Q: What does PBE give for tetragonal HfGa$_{8}$ (space group I4/mmm, #139)?
A: The unit cell volume is 328.9 Å³ and the number of atoms in the cell is 18.

Task: estimate the rVV10 result for monoclinic PdSiS$_{4}$ (space group C2/m, #12).
Answer: unit cell volume (12 atoms) 229.0 Å³ and volume per atom 19.09 Å³

Task: estimate the r2SCAN result for orthorhombic BaZn(CN$_{2}$)$_{2}$ (space group Pbca, #61).
Answer: unit cell volume (64 atoms) 978.6 Å³

Q: What does PBEsol give for B2 NiMn (space group Pm$\bar{3}$m, #221)?
A: The unit cell volume (2 atoms) is 23.65 Å³.

Task: estimate the vdW-DF3-opt2 result for Ti$_{3}$GeC$_{2}$ MAX phase.
Answer: unit cell volume 145.9 Å³, number of atoms in the cell 12 and volume per atom 12.16 Å³

Q: What does PBEsol give for orthorhombic Si$_{2}$CN$_{4}$ (space group Aea2, #41)?
A: The unit cell volume is 374.3 Å³, the number of atoms in the cell is 28 and the volume per atom is 13.37 Å³.

Q: What does PET-OMat-S (machine-learned potential) give for KCuH3 (space group Pm-3m)?
A: The unit cell volume is 51.64 Å³ and the number of formula units Z is 1.

Q: What does rev-vdW-DF2 give for Ge2SSe (space group Pmn21)?
A: The unit cell volume is 357.2 Å³, the number of formula units Z is 4 and the volume per atom is 22.32 Å³.

Q: What does r2SCAN give for TaAlC2 (space group P4/mmm)?
A: The unit cell volume (4 atoms) is 41.95 Å³ and the volume per atom is 10.49 Å³.

Q: What does PBE+D3(BJ) give for orthorhombic Sn$_{2}$S$_{3}$Se (space group Pmc2$_{1}$, #26)?
A: The unit cell volume is 279.8 Å³ and the number of atoms in the cell is 12.

Task: estimate the r2SCAN result for HfAg (space group P4/nmm).
Answer: unit cell volume (4 atoms) 76.88 Å³

Task: estimate the r2SCAN result for monoclinic Tb$_{4}$Fe$_{29}$Si$_{5}$ (space group C2/m, #12).
Answer: unit cell volume (76 atoms) 1025 Å³

Task: estimate the r2SCAN+U result for Ni7(PO4)6 (space group P-1).
Answer: unit cell volume (Z = 1) 393.7 Å³

Task: estimate the r2SCAN result for HgNb2O6 (space group Pbcn).
Answer: unit cell volume (36 atoms) 464.0 Å³

Q: What does LDA give for hexagonal AgIn (space group P$\bar{6}$m2, #187)?
A: The unit cell volume (2 atoms) is 38.77 Å³ and the volume per atom is 19.38 Å³.

Q: What does r2SCAN give for triclinic BaAlSi$_{5}$O$_{2}$N$_{7}$ (space group P1, #1)?
A: The unit cell volume (16 atoms) is 195.7 Å³ and the volume per atom is 12.23 Å³.

Q: What does r2SCAN give for phenakite-type FLiBe?
A: The unit cell volume (hexagonal axes, Z = 18) is 1348 Å³.

Task: estimate the PBEsol result for Sc2SiSe (space group R-3m).
Answer: unit cell volume (hexagonal axes, 12 atoms) 237.8 Å³

Task: estimate the BEEF-vdW result for trigonal CaMg$_{5}$P$_{4}$ (space group P$\bar{3}$m1, #164).
Answer: unit cell volume 207.5 Å³ and number of formula units Z 1

Q: What does PBEsol give for Mo2CoRh5 (space group Amm2)?
A: The unit cell volume is 214.5 Å³, the number of formula units Z is 2 and the volume per atom is 13.41 Å³.

Task: estimate the AM05 result for cubic Zr$_{3}$TaC$_{4}$ (space group Pm$\bar{3}$m, #221).
Answer: unit cell volume 97.27 Å³ and number of formula units Z 1

Task: estimate the PET-OMat-S (machine-learned potential) result for trigonal HfTaZr$_{2}$Fe$_{8}$ (space group P3m1, #156).
Answer: unit cell volume 167.9 Å³ and number of atoms in the cell 12

Q: What does r2SCAN give for tetragonal SrFeCoP$_{2}$ (space group I$\bar{4}$m2, #119)?
A: The unit cell volume is 163.1 Å³ and the number of atoms in the cell is 10.

Task: estimate the PET-OMat-S (machine-learned potential) result for trigonal Hf$_{2}$CuZn$_{6}$ (space group P$\bar{3}$m1, #164).
Answer: unit cell volume 142.6 Å³ and number of formula units Z 1